DFT results

| Formula | Space group | Method | Remark | Result |
|---|---|---|---|---|
| Ge5Si2C5 | Pm | r2SCAN | - | cell volume 158.2 Å³; number of atoms in the cell 12 |
| BaCa2IrO5 | Immm | r2SCAN | - | volume of the conventional unit cell 250.2 Å³; number of formula units Z 2 |
| YP2 | P6/mmm | PET-OMat-S (machine-learned potential) | - | volume of the unit cell 55.95 Å³; number of formula units Z 1 |
| Tl2Ga4Te9 | P4/m | r2SCAN | - | cell volume (Z = 1) 488.1 Å³ |
| PbBi2CdO6 | R3 | ωB97X | - | volume of the unit cell (hexagonal axes, 30 atoms) 476.7 Å³; volume per atom 15.89 Å³ |
| hexagonal perovskite NiBaO3 | - | HSE06 | - | cell volume V (Z = 2) 131.8 Å³ |
| PdNa2F4 | P21/c | r2SCAN | - | volume of the unit cell 190.9 Å³; number of atoms in the cell 14; volume per atom 13.63 Å³ |
| B2 PdMn | Pm-3m | r2SCAN | not the ground state | volume of the unit cell 30.10 Å³; number of formula units Z 1 |